| crystal | symmetry | system | theory | result |
|---|---|---|---|---|
| antiperovskite Na3OCl | - | gap: HSE06 | the Bethe-Salpeter equation (on r2SCAN's bands) | binding energy of the lowest singlet exciton by the Bethe-Salpeter equation 0.765 eV; height of the first bright exciton above the lowest singlet 0.000 meV; total oscillator strength of the first bright exciton 2.33 per nm³; best-polarised oscillator strength of the first bright exciton 2.3 per nm³ |
| Li2Cr2O7 | C2/m | - | the Bethe-Salpeter equation (on r2SCAN's bands) | binding energy of the lowest singlet exciton by the Bethe-Salpeter equation 2.389 eV; height of the first bright exciton above the lowest singlet 630 meV; height of the lowest singlet exciton above the lowest triplet 311.6 meV |
| CsSbO2 | Pbcm | - | the Bethe-Salpeter equation (on r2SCAN's bands) | binding energy of the lowest singlet exciton by the Bethe-Salpeter equation 1.115 eV; height of the first bright exciton above the lowest singlet 0.000 meV; separation of the lowest singlet from the first that isn't dark 0.000 meV; total oscillator strength of the first bright exciton 1.46 per nm³; best-polarised oscillator strength of the first bright exciton 4.4 per nm³; height of the lowest singlet exciton above the lowest triplet 420.1 meV |
| tetragonal rubidium scandium fluoride RbScF4 | No. 123 | - | the Bethe-Salpeter equation (on r2SCAN's bands) | binding energy of the lowest singlet exciton by the Bethe-Salpeter equation 2.753 eV; height of the first bright exciton above the lowest singlet 0.000 meV; total oscillator strength of the first bright exciton 0.19 per nm³; best-polarised oscillator strength of the first bright exciton 0.3 per nm³; height of the lowest singlet exciton above the lowest triplet 186.0 meV |
| tetragonal potassium indium chloride KIn4Cl5 | No. 82 | - | the Bethe-Salpeter equation (on r2SCAN's bands) | binding energy of the lowest singlet exciton by the Bethe-Salpeter equation 0.330 eV; height of the first bright exciton above the lowest singlet 0.000 meV; separation of the lowest singlet from the first that isn't dark 0.000 meV |
| tetragonal BiAsO4 (bismuth(III) arsenate) | No. 141 | - | the Bethe-Salpeter equation (on r2SCAN's bands) | binding energy of the lowest singlet exciton by the Bethe-Salpeter equation 0.465 eV; height of the first bright exciton above the lowest singlet 0.000 meV; total oscillator strength of the first bright exciton 7.07 per nm³; best-polarised oscillator strength of the first bright exciton 10.6 per nm³; height of the lowest singlet exciton above the lowest triplet 226.3 meV |
| rhombohedral BaKTeBr | No. 160 | - | the Bethe-Salpeter equation (on r2SCAN's bands) | binding energy of the lowest singlet exciton by the Bethe-Salpeter equation 0.477 eV; height of the first bright exciton above the lowest singlet 2 meV; total oscillator strength of the first bright exciton 0.11 per nm³; best-polarised oscillator strength of the first bright exciton 0.2 per nm³; height of the lowest singlet exciton above the lowest triplet 38.6 meV |
| SbPS4 | C2221 | - | the Bethe-Salpeter equation (on r2SCAN's bands) | binding energy of the lowest singlet exciton by the Bethe-Salpeter equation 0.179 eV; separation of the lowest singlet from the first that isn't dark 0.000 meV; height of the lowest singlet exciton above the lowest triplet 49.1 meV |
| tetragonal SnBrF3 | No. 123 | - | the Bethe-Salpeter equation (on r2SCAN's bands) | binding energy of the lowest singlet exciton by the Bethe-Salpeter equation 0.804 eV; height of the lowest singlet exciton above the lowest triplet 280.0 meV |
| InBF4 | Pbcn | - | the Bethe-Salpeter equation (on r2SCAN's bands) | binding energy of the lowest singlet exciton by the Bethe-Salpeter equation 1.381 eV; height of the first bright exciton above the lowest singlet 0.000 meV; separation of the lowest singlet from the first that isn't dark 0.000 meV; total oscillator strength of the first bright exciton 5.84 per nm³; best-polarised oscillator strength of the first bright exciton 17.5 per nm³; height of the lowest singlet exciton above the lowest triplet 1867.9 meV |
| L-antimony(III) oxide fluoride | - | - | the Bethe-Salpeter equation (on r2SCAN's bands) | binding energy of the lowest singlet exciton by the Bethe-Salpeter equation 0.491 eV; height of the first bright exciton above the lowest singlet 34 meV; height of the lowest singlet exciton above the lowest triplet 539.3 meV |
| monoclinic AsOBr | No. 4 | - | the Bethe-Salpeter equation (on r2SCAN's bands) | binding energy of the lowest singlet exciton by the Bethe-Salpeter equation 0.390 eV; height of the first bright exciton above the lowest singlet 0.000 meV; total oscillator strength of the first bright exciton 2.63 per nm³; best-polarised oscillator strength of the first bright exciton 7.9 per nm³; height of the lowest singlet exciton above the lowest triplet 327.0 meV |